DFT results

| Crystal | Symmetry | Theory | Result |
|---|---|---|---|
| LiIn2AsTe2 | I-4m2 | BEEF-vdW | lowest optical phonon at the zone centre (negative if imaginary) 46.07 cm⁻¹ |
| Co2Ir | Cmcm | DFT (r2SCAN) | shear modulus 98.7 GPa; Young's modulus 261 GPa; Poisson ratio 0.32; density 14.1 g/cm³; hydrostatic bulk modulus 242 GPa; universal anisotropy index 0.38 |
| Zr4C2BiAs | P-6m2 | DFT (r2SCAN) | permittivity at 633 nm (ε1) -2.3; permittivity at 633 nm (ε2) 16 |
| YNiAuIn | F-43m | DFT (r2SCAN) | interband ε2 (0.5 eV) 95; interband ε2 (0.75 eV) 44; interband ε2 (1 eV) 23; interband ε2 (1.25 eV) 17; interband ε2 (1.5 eV) 17; interband ε2 (2 eV) 11 |